DFT results

Y3AgZn (#63) was studied in r2SCAN, where its nearest neighbours (Y–Ag) equals 3.09 Å and its nearest neighbours (Y–Zn) equals 3.09 Å.

Within r2SCAN, a (0 0 1) slab of Ba8PtAu2 (#12) (top layer Au, then 4 Ba) is found to have a tensile surface stress averaged over directions of -0.7 N/m.

Within r2SCAN+rVV10 with HSE06 band edges, I4/mmm Sr3Ti2O7(001) on Pnma BaCl2(001) is found to have a valence offset (film less substrate) of 1.70 eV and a conduction offset (film less substrate) of -1.10 eV.

monoclinic β-MoO3 (calculated at 300 K) was studied in r2SCAN, where its lattice thermal conductivity within one 100 nm grain (a) equals 3.7 W/(m K), its lattice thermal conductivity within one 100 nm grain (b) equals 3.5 W/(m K) and its lattice thermal conductivity within one 100 nm grain (c) equals 6.7 W/(m K).

CoTi3O7 (P-1) was studied in r2SCAN, where its volume equals 10 Å³ per atom.

YI2 (#160) was studied in HSE06, where its theoretical band gap equals 0.9 eV.

PtTi3S8 (#166) was studied in r2SCAN+rVV10, where its mean electron mass equals 0.52 electron masses.

Within r2SCAN+rVV10, In2ZrI6 (R-3) is found to have an energy above hull of 11 meV/atom, a cohesive energy of 3.05 eV/atom, a density of 4.99 g/cm³ and a formation energy with spin-orbit coupling of -0.814 eV/atom.

Within r2SCAN, Zn2InO2(PO4) (C2/c) is found to have a hole mass (at 5° from a) of 1.7 m_e, a hole mass (along b) of 2.2 m_e and a hole mass (at 5° from the normal to the ab plane) of 13 m_e.

Within r2SCAN+rVV10, La3AgGeSe7 (#173) is found to have an energy above hull of 0.0 meV/atom, a cohesive energy of 4.87 eV/atom and a density of 6.14 g/cm³.

zinc-blende BeSe (F-43m) (+3% biaxial strain in the (001) plane) was studied in LDA, where its energy relative to the unstrained cell equals 12.40 meV/atom and its mean in-plane stress, positive in tension equals 3.970 GPa.

Within r2SCAN shifted to the HSE06 gap, TlIn3S5 (C2/m) is found to have a theoretical onset above band gap of 0.26 eV, an onset of direct absorption at 10 per μm of 3.19 eV, a direct absorption at 589 nm of 0.00 per μm and an efficiency of an ideal solar cell 0.5 μm thick by direct absorption of 6.9 %.

Within r2SCAN+rVV10, FrLiCdTe2 (#119) is found to have a mean Bader basin volume (Fr) of 43.6 Å³, a mean Bader basin volume (Li) of 4.1 Å³, a mean Bader basin volume (Cd) of 23.9 Å³ and a mean Bader basin volume (Te) of 49.5 Å³.

ThNi2Ge2 (I4/mmm) was studied in r2SCAN, where its mean Bader basin volume (Th) equals 21.6 Å³, its mean Bader basin volume (Ni) equals 13.6 Å³ and its mean Bader basin volume (Ge) equals 17.4 Å³.

TaNbPtAu (P4mm) was studied in r2SCAN, where its electrons per atom (filled shells, Ta 5d) equals 3.9, its band centre from the Fermi level (filled shells, Ta 5d) equals -2.94 eV, its electrons per atom (filled shells, Nb 4d) equals 4.3, its band centre from the Fermi level (filled shells, Nb 4d) equals -2.54 eV, its electrons per atom (filled shells, Pt 5d) equals 8.9 and its band centre from the Fermi level (filled shells, Pt 5d) equals -4.02 eV.

La2Rh4GaGe3 (P-4m2) was studied in r2SCAN, where its mean Bader charge (La) equals 1.60 e, its mean Bader charge (Rh) equals -0.85 e, its mean Bader charge (Ga) equals 0.27 e and its mean Bader charge (Ge) equals -0.03 e.

Within r2SCAN+rVV10, NiIrBi6 (#12) is found to have a states at the Fermi level of 0.45 per eV per atom.

PbGe (#44) was studied in PBEsol, where its volume equals 31 Å³ per atom.

Pu3PtIn3Ge2 (#189) was studied in r2SCAN, where its plasma frequency equals 1.39 eV, its rms Fermi velocity equals 1.39 ×10⁵ m/s, its resistivity times mean free path equals 49.7 ×10⁻¹⁶ Ω m², its lowest plasma frequency equals 0.95 eV, its highest plasma frequency equals 1.57 eV and its resistivity times mean free path along best axis equals 40.4 ×10⁻¹⁶ Ω m².

Within r2SCAN, BaB6O10 (#198) is found to have a density of 2.94 g/cm³, an energy above competing phases of 55 meV/atom and a cohesive energy of 6.66 eV/atom.

Within r2SCAN, La9Co2In3 (#164) is found to have a density of 6.50 g/cm³, an energy above competing phases of 29 meV/atom, a cohesive energy of 4.05 eV/atom and a states at Fermi level of 0.84 per eV per atom.

The (100) surface of NaCd2InS4 (I-42m) (6.0 Å film) was studied in r2SCAN, where its surface energy equals 0.6 J/m².

PtTlH4 (C2/c) was studied in r2SCAN, where its field gradient Vzz (Tl) equals -11.9 ×10²¹ V/m² and its field gradient's asymmetry (Tl) equals 0.75.

Within r2SCAN, Sc2PTe (#194) is found to have a unscreened plasma energy of free electrons of 3.35 eV, a least unscreened plasma energy over polarisations of 0.96 eV, a lowest plasmon of 17.21 eV, an interband onset of 0.74 eV, a sunlight absorbed by an opaque piece of 59 % and a daylight through a 10 nm film of 38 %.